DFT results

1. 1T-LiTiSe2 (space group P-3m1): r2SCAN bulk elastic modulus 55 GPa